Simulation summary

## BaNbB4 (space group P6/mmm)
LDA results
unit cell volume (Z = 1): 68.85 Å³

## PbNb2O6 (space group C2/c)
HSE results
unit cell volume (Z = 4): 475.2 Å³

## orthorhombic intermetallic W2TiCr3 (space group No. 38)
r²SCAN+rVV10 results
unit cell volume: 161.8 Å³
number of formula units Z: 2
volume per atom: 13.48 Å³

## Zn3SeTe2 (space group C222)
r²SCAN results
unit cell volume (12 atoms): 289.5 Å³

## MgAg2GeSe4 (space group C2)
PET-MAD-S 1.6 (machine-learned potential) results
unit cell volume (16 atoms): 413.0 Å³

## Ba2LaN2 (space group R-3m)
r²SCAN results
unit cell volume (hexagonal axes, 15 atoms): 416.1 Å³

## tetragonal silver indium bismuth selenide (AgIn2BiSe2) (space group No. 119)
LDA results
unit cell volume (12 atoms): 362.7 Å³
volume per atom: 30.22 Å³

## TaNbIn (space group I4mm)
PET-OMAD-S (machine-learned potential) results
unit cell volume: 112.8 Å³
number of formula units Z: 2

## monoclinic lithium cobalt chromium oxide (Li2CoCrO4) (space group No. 12)
PET-OMat-S (machine-learned potential) results
unit cell volume: 138.7 Å³
number of formula units Z: 2

## orthorhombic platinum palladium germanide (PtPdGe2) (space group No. 31)
PET-OMat-S (machine-learned potential) results
unit cell volume (Z = 2): 134.1 Å³
volume per atom: 16.77 Å³

## trigonal magnesium zinc oxide (MgZn3O4) (space group No. 156)
BLYP results
unit cell volume: 101.6 Å³
number of formula units Z: 1

## tetragonal ordered AlAs0.25Sb0.75 (space group No. 121)
MACE-MPA-0 (machine-learned potential) results
unit cell volume: 449.1 Å³
number of atoms in the cell: 16
volume per atom: 28.07 Å³